DFT results

When YFBr2 (P63/mmc, No. 194) is calculated with rVV10, the unit cell volume (8 atoms) is 192.2 Å³.
When lithium phosphide (Pm-3n, No. 223) is calculated with WC, the volume of the conventional unit cell (Z = 2) is 107.9 Å³.
We ran MACE-MPA-0 (machine-learned potential) on GeSi2 (Imma, No. 74) and found that its unit cell volume (Z = 4) is 255.5 Å³.
When ZrPt (Cmcm) is calculated with r²SCAN+rVV10, the conventional cell volume (Z = 4) is 151.6 Å³.